Calculated properties

chalcopyrite MgGeP2(110) on top of tetragonal ZnSiAs2(110), coincidence cell 2 by HSE06 (remark: this method missed its lab check) -> band offset VBM(MgGeP2) − VBM(ZnSiAs2) -0.61 eV, band offset CBM(MgGeP2) − CBM(ZnSiAs2) -0.22 eV
4H-SiC(0001) covered by TaV2 by r²SCAN with HSE06 band edges (remark: this method failed its lab check) -> Schottky barrier Φ_n 1.40 eV, Schottky barrier Φ_p 1.73 eV
TiWAlC (space group P-3m1) by PET-MAD-S 1.6 (machine-learned potential) -> minimum optical phonon frequency ω_min at the Γ point (imaginary modes negative) 84.73 cm⁻¹
TaVNiIr (space group Pmmm) by r2SCAN -> volume per atom 14 Å^3/atom
La5Cu2Ag5 (space group C2/m) by r2SCAN -> absorption cross section per particle volume (C_abs/V) for a small sphere immersed in water, 400 to 700 nm 30 μm²/μm³, absorption cross section per particle volume (C_abs/V) for a small sphere immersed in water, 700 to 1350 nm 4.7 μm²/μm³
Ca3AlAs3 (space group Pnma) by Boltzmann equation in the hybrid HSE06 -> coherence (tunnelling) conductivity normalised to total κ_L at room temperature (HSE06 + BTE) 10.00 %, anisotropy factor κ_lat(max)/κ_lat(min) at room temperature from the BTE with the HSE06 hybrid functional 2.41, lowest principal lattice thermal conductivity (LTC) at room temperature from an HSE06 phonon BTE calculation 1.45 W/m-K, mean relative phonon linewidth at room temperature (BTE, HSE06) 1.40 %, average lattice thermal conductivity at room temperature from the Boltzmann transport equation (HSE06) 2.21 W/m-K, directionally averaged HSE06 κ_L at room temperature with 20 nm grains 1.26 W/m-K
Li3MgNi3O8 (space group P1) by r²SCAN+U -> E_VBM − E_VBM(opposite spin) 0.46 eV, opposite-spin conduction band edge above the CBM 0.31 eV
La2ZnSnBi3 (space group P-4m2) by r²SCAN+rVV10 -> La-5d N(E_F) per eV per La atom 0.31, La-4f N(E_F) per eV per La atom 0.099, Zn-3d N(E_F) per eV per Zn atom 0.009, Sn-5s N(E_F) per eV per Sn atom 0.073, Sn-5p N(E_F) per eV per Sn atom 0.58, Bi-6s N(E_F) per eV per Bi atom 0.011
ordered CaCd0.5Zn0.5Te2 (space group I-4) by mTASK -> hole conductivity effective mass (directional harmonic mean) 1.209 m₀
La6In2ON (space group Fm-3m) by r²SCAN+rVV10 -> shortest La–N distance 2.52 angstrom, shortest La–O distance 2.56 angstrom, shortest La–In distance 3.60 angstrom
ordered K0.4Na0.6H (space group C2/m) by r2SCAN -> average electron effective mass 0.59 m₀
tetragonal CdSiAs2(110) with a hexagonal TaS2(0001) overlayer by r²SCAN+rVV10 (remark: this method failed a lab check: work of separation) -> ideal work of separation (W_sep) 0.28 J/m2
amorphous SiAlOxNy (Si:Al = 93:7, O:N = 52:48) by r²SCAN+rVV10 (remark: a learned potential made the glass) -> density ρ 2.71 g cm⁻³
HfO2 (space group Pca21), Mg on Hf's site next to Zr on Hf's site by HSE06 (remark: the host may rearrange around Mg_Hf(0)) -> binding energy E_b ((Mg_Hf–Zr_Hf)^0 formed from Mg_Hf^0 + Zr_Hf^0, positive means attraction) 0.53 eV
Cs6Br3ClF2 (space group C2/m) by r²SCAN+rVV10 -> energy separation between the two highest valence bands 0.00 eV
Ba2Ca2SbAsO (space group I4mm) by r²SCAN+rVV10 -> shortest Ca–O distance 2.39 angstrom, shortest Ba–O distance 2.74 angstrom, shortest Ca–As distance 3.17 angstrom, shortest Ca–Sb distance 3.29 angstrom
KMo2P3O14 (space group P21) by r2SCAN -> electric field gradient (EFG) V_zz at potassium nuclei -0.85 ×10²¹ V/m², K-site field-gradient asymmetry parameter 0.42, K quadrupolar coupling magnitude 1.24 MHz, highest nuclear quadrupole resonance frequency of potassium 0.638 MHz
Pd6Cu2B (space group Fm-3m) by r2SCAN (remark: metallic, and in good metals electrons carry most of the heat) -> bulk modulus divided by modulus of rigidity 3.85, longitudinal sound velocity 4.70 km/s, transverse sound velocity 2.07 km/s, average elastic wave velocity v_m 2.33 km/s, Debye temperature 290 K, κ_ph,min 0.85 W/m-K
Au2AgIn (space group I-4m2) by r2SCAN -> Au 5d orbital occupancy per atom 9.7, E_F-referenced center of mass of the occupied Au 5d partial DOS -4.72 eV, Ag 4d orbital occupancy per atom 9.8, E_F-referenced center of mass of the occupied Ag 4d partial DOS -4.97 eV, In 5s orbital occupancy per atom 1.4, E_F-referenced center of mass of the occupied In 5s partial DOS -6.04 eV
ordered Zr0.5Ti0.5N (space group P3m1) by r2SCAN -> computed band gap E_g 0.0 eV
La3BeInS7 (space group P63), at 600 K by r2SCAN -> heat-carrier mean free path (median) 27 nm, thermal-conductivity-weighted median phonon group velocity 2.4 km/s, median lifetime of the phonons responsible for heat conduction 7.4 ps
LaAg3In2 (space group C2/m) by r2SCAN -> bare Drude plasma energy 3.35 eV, smallest principal value of unscreened ħω_p 2.75 eV, lowest volume plasmon energy E_p 10.80 eV, plasmonic quality factor −ε_1/ε_2 at 633 nm 0.42, total solar absorptance of an opaque surface 37 %, visible light transmittance of a 10 nm film 24 %
TlSrO2Br (space group P21/m) by r²SCAN with spin–orbit coupling -> VB spin splitting 0.00 meV, VB spin-splitting coefficient α 0.00 eV Å, conduction band spin-splitting energy 0.00 meV, spin-splitting coefficient α_CB 0.00 eV Å
Ti2MoCu (space group P4/mmm), (001) surface by r2SCAN -> surface energy 1.9 J/m2